Computed values

## cubic Laves phase LuAl2 [Fd-3m]
PBE0 results
ΔHf: -0.5 eV atom⁻¹

## Sm2Mo2O7 [I4_1/a]
r2SCAN+U shifted to the HSE06 gap results
remark: 4f levels left out
calculated blueshift of the absorption onset from the bandgap: 0.52 eV
direct-transition absorption onset at α = 10 × 10⁴ cm⁻¹: 2.00 eV
coefficient of direct absorption for 589 nm light: 11 per μm
η_max of an ideal 0.5 μm thick solar cell (direct transitions only): 17.4 %

## Bi2Ti2O7 [Fd-3m]
DFT (r2SCAN) results
me*: 1.90 m₀

## α-P3N5 [C2/c]
DFT (r2SCAN) results
shear modulus μ: 93 GPa
E-modulus: 231 GPa

## Ir2S3 [Pbcn], (010) surface, ending in S over 2 S
DFT (r2SCAN) results
Δz of surface S (positive away from the slab center): -0.02 angstrom

## MnBe2 [P6_3/mmc], (10-11) facet, top layer Mn, then 2 Be
DFT (r2SCAN) results
vacuum work function: 4.2 eV

## TlIn3F4 [I4mm]
r2SCAN+rVV10 results
ρ: 6.801 g/cm^3
average nearest-neighbor distance ⟨dNN⟩: 2.329 angstrom
cell parameter a: 4.962 angstrom
c-axis lattice parameter: 12.39 angstrom
average distance from Tl to its 5 nearest neighbors: 2.720 angstrom
average distance from In to its 5 nearest neighbors: 2.540 angstrom

## ZrSi2 [P6_222]
DFT (r2SCAN) results
shortest Si–Si bond length: 2.67 angstrom
distance between the nearest zirconium and silicon atoms: 2.74 angstrom